Simulation summary

Within r2SCAN+rVV10, UEr2Sr3As6 in No. 12 is found to have an effective mass of holes at 15° to the bc-plane normal of 0.80 m_e, a valence-band hole effective mass at an angle of 15° to c of 2.0 m_e and a hole eff. mass (b direction) of 2.4 m_e.

Within r2SCAN, Ga2AuLiS4 in No. 82 is found to have a conduction-band effective mass of 0.23 m_e.